Simulation summary

| Formula | Space group | Case | Functional | E_surf [J m⁻²] |
|---|---|---|---|---|
| YCo2GeC(112) slab | Cmcm, orthorhombic | - | r²SCAN | 1.64 |
| LiBa4YIr2O12 | R-3m | (0001) surface | r²SCAN | 0.69 |
| Pd2Pt3(101) slab | I4/mmm, tetragonal | - | r²SCAN | 1.87 |
| Ba3TeO6 | P-1 | (1-10) surface | r²SCAN | 0.94 |